DFT results

When La₇Pt₃ (P6₃mc, hexagonal) is calculated with DFT (r2SCAN), the distance to the convex hull is 0.0 meV atom⁻¹, the crystal binding energy relative to isolated atoms is 5.30 eV atom⁻¹, the D(EF) is 0.99 per eV per atom, the γ_band is 23.3 mJ/(mol K²), the D_calc is 8.43 g/cm^3 and the heat of formation with spin-orbit effects included is -0.831 eV atom⁻¹. When NbRuPtCu (Pmmm, orthorhombic) is calculated with DFT (r2SCAN), the distance to the convex hull is 60 meV atom⁻¹, the crystal binding energy relative to isolated atoms is 5.94 eV atom⁻¹, the D(EF) is 0.21 per eV per atom, the γ_band is 2.00 mJ/(mol K²), the D_calc is 13.06 g/cm^3 and the heat of formation with spin-orbit effects included is -0.364 eV atom⁻¹. When Ba6Ir5O16 (Cmce) is calculated with DFT (r2SCAN), the distance to the convex hull is 0.0 meV atom⁻¹, the crystal binding energy relative to isolated atoms is 5.37 eV atom⁻¹, the D(EF) is 0.27 per eV per atom, the γ_band is 17.0 mJ/(mol K²), the D_calc is 8.43 g/cm^3 and the heat of formation with spin-orbit effects included is -1.935 eV atom⁻¹. When Ti₃NbZn₂ (Cmmm, orthorhombic) is calculated with DFT (r2SCAN), the distance to the convex hull is 47 meV atom⁻¹, the crystal binding energy relative to isolated atoms is 4.04 eV atom⁻¹, the D(EF) is 0.95 per eV per atom, the γ_band is 13.38 mJ/(mol K²) and the D_calc is 6.34 g/cm^3. When Cr₂MoCo₅ (Cmmm, orthorhombic) is calculated with PBEsol+DMFT, the electronic heat capacity coefficient is 37.520 mJ/(mol K²). When bulk Au₉In₄ is calculated with DFT (r2SCAN), the (V_compound − V_elements)/V_elements is -6.54 %, the formation energy is -188 kJ/mol and the energy relative to competing phases is 29 kJ/mol. When Sc₂AlN₃ (P2₁/m, monoclinic) is calculated with DFT (PBEsol), the frequency of the lowest Γ-point optical mode (negative values denote imaginary frequencies) is 170.3 cm^-1, the linear CTE α_avg (300 K) is 8.214 ppm/°C, the thermodynamic Grüneisen parameter γth at 300 K is 1.843, the Cp at 300 K is 111.78 J/(mol K) and the entropy at 298.15 K is 87.24 J/(mol K). When Ta₄Pd (Fmmm, orthorhombic) is calculated with PBEsol+DMFT, the electronic heat capacity coefficient is 12.405 mJ/(mol K²). We ran r2SCAN+rVV10 on amorphous C64H26B10 at 2.076 g/cm³ (remark: a learned potential made the glass) and found that its phonon contribution to the entropy at 300 K is 0.639 k_B per atom and its ZPE is 197 meV atom⁻¹. When chi-WCo₃ (+1.6% (101̄0) biaxial strain, out-of-plane dimension fixed) is calculated with PBEsol+DMFT, the electronic heat capacity coefficient is 19.236 mJ/(mol K²). We ran r2SCAN+U+rVV10 on CsPb₂MnBr₈ (P1̄, triclinic) and found that its distance to the convex hull is 46 meV atom⁻¹, its D(EF) is 0.17 per eV per atom, its γ_band is 4.8 mJ/(mol K²), its D_calc is 5.21 g/cm^3 and its heat of formation with spin-orbit effects included is -1.119 eV atom⁻¹. We ran DFT (r2SCAN) on M'-TmTaO₄ and found that its isochoric molar heat capacity at 50 K is 19.8 J/(mol K), its isochoric molar heat capacity at 100 K is 49.2 J/(mol K), its isochoric molar heat capacity at 200 K is 90.0 J/(mol K), its isochoric molar heat capacity at 298 K is 112.8 J/(mol K), its isochoric molar heat capacity at 600 K is 138.0 J/(mol K) and its isochoric molar heat capacity at 1000 K is 145.2 J/(mol K). We ran r2SCAN+rVV10 on amorphous Si85Al9Sr6 oxide (remark: a learned potential made the glass) and found that its phonon contribution to the entropy at 300 K is 1.76 k_B per atom and its ZPE is 101 meV atom⁻¹. We ran DFT (r2SCAN) on Sr₂CuO₂F₂ (I4/mmm, tetragonal) and found that its isochoric molar heat capacity at 50 K is 24.5 J/(mol K), its isochoric molar heat capacity at 100 K is 76.3 J/(mol K), its isochoric molar heat capacity at 200 K is 133.7 J/(mol K), its isochoric molar heat capacity at 298 K is 153.3 J/(mol K), its isochoric molar heat capacity at 600 K is 168.7 J/(mol K) and its isochoric molar heat capacity at 1000 K is 172.2 J/(mol K). When La₃Ti₂N₆ (I4/mmm, tetragonal) is calculated with DFT (r2SCAN), the distance to the convex hull is 0.0 meV atom⁻¹, the crystal binding energy relative to isolated atoms is 6.17 eV atom⁻¹, the D(EF) is 0.24 per eV per atom, the γ_band is 6.2 mJ/(mol K²) and the D_calc is 6.19 g/cm^3. When Pd₃Pt₄Zn (C2/m, monoclinic) is calculated with DFT (r2SCAN), the distance to the convex hull is 19 meV atom⁻¹, the crystal binding energy relative to isolated atoms is 4.76 eV atom⁻¹, the D(EF) is 1.19 per eV per atom, the γ_band is 22.40 mJ/(mol K²), the D_calc is 16.22 g/cm^3 and the heat of formation with spin-orbit effects included is -0.196 eV atom⁻¹. We ran DFT (r2SCAN) on ScTiRu₂ (P4/mmm, tetragonal) and found that its distance to the convex hull is 28 meV atom⁻¹, its crystal binding energy relative to isolated atoms is 6.02 eV atom⁻¹, its D(EF) is 0.44 per eV per atom, its γ_band is 4.12 mJ/(mol K²) and its D_calc is 8.03 g/cm^3. We ran PBEsol+DMFT on ScTi₄In₅ (P4/mmm, tetragonal) and found that its electronic heat capacity coefficient is 32.88 mJ/(mol K²). When CoAu₂In₂ (P3m1, trigonal) is calculated with PBEsol+DMFT, the electronic heat capacity coefficient is 16.390 mJ/(mol K²). We ran r2SCAN+rVV10 on a-Al₀.₅₂Ti₀.₂₆Zr₀.₁₃Bi₀.₀₉O₁.₇ (remark: a learned potential made the glass) and found that its phonon contribution to the entropy at 300 K is 1.95 k_B per atom and its ZPE is 79.8 meV atom⁻¹. We ran DFT (r2SCAN) on CaLaPdZn (Amm2, orthorhombic) and found that its distance to the convex hull is 21 meV atom⁻¹, its crystal binding energy relative to isolated atoms is 3.44 eV atom⁻¹, its D(EF) is 0.75 per eV per atom, its γ_band is 7.08 mJ/(mol K²) and its D_calc is 5.66 g/cm^3. When MgNi₄Sb (F4̄3m, cubic) is calculated with PBEsol+DMFT, the electronic heat capacity coefficient is 17.442 mJ/(mol K²). When Ba₂Sr₃Mg₄ (P3̄m1, trigonal) is calculated with DFT (r2SCAN), the distance to the convex hull is 69 meV atom⁻¹, the crystal binding energy relative to isolated atoms is 1.82 eV atom⁻¹, the D(EF) is 0.97 per eV per atom, the γ_band is 20.52 mJ/(mol K²) and the D_calc is 2.82 g/cm^3. We ran r2SCAN+U on Ba3NiTa2O9 (P-3m1) and found that its isochoric molar heat capacity at 50 K is 61 J/(mol K), its isochoric molar heat capacity at 100 K is 152 J/(mol K), its isochoric molar heat capacity at 200 K is 255 J/(mol K), its isochoric molar heat capacity at 298 K is 304 J/(mol K), its isochoric molar heat capacity at 600 K is 352 J/(mol K) and its isochoric molar heat capacity at 1000 K is 366 J/(mol K).